Simulation summary

According to DFT (r2SCAN), Sr(N3)2 (C2/c) has a total spin moment of 0.00 μB per formula unit.
According to DFT (PBEsol), L12 Mn₃Pt (Pm3̄m) has a total spin moment of 1.70 μB per formula unit.
According to DFT (r2SCAN), monoclinic Nd₂MgSnO₆ (P2₁/c) (remark: 4f moments left out) has a total spin moment of 0.00 μB per formula unit.
At the optB86b-vdW level, tetragonal LaOBr (P4/nmm) shows a total spin moment of 0.00 μB per formula unit.
At the DFT (r2SCAN) level, rhombohedral Sr₆YRh(BO₃)₆ (R3̄) shows a total spin moment of 0.00 μB per formula unit.
At the rev-vdW-DF2 level, orthorhombic As₂FeAlO₆ (Pmm2) (remark: another spin order may be lower) shows a total spin moment of 5.00 μB per formula unit.
According to r²SCAN+U, monoclinic MnGaF₅ (C2/c) has a total spin moment of 0.00 μB per formula unit.
At the HISS level, monoclinic Mn₃FeB₃C (Pm) (remark: another spin order may be lower) shows a total spin moment of 11.07 μB per formula unit.
According to r²SCAN+U, NaMn2AsO6 (R3) has a total spin moment of 8.0 μB per formula unit.
At the DFT (r2SCAN) level, tetragonal Rb₃HgF₅ (P4/mmm) shows a total spin moment of 0.00 μB per formula unit.
According to vdW-DF-C09, MnTiO₃-II has a total spin moment of 0.00 μB per formula unit.
At the DFT (r2SCAN) level, AgIn3 (R-3m) shows a total spin moment of 0.00 μB per formula unit.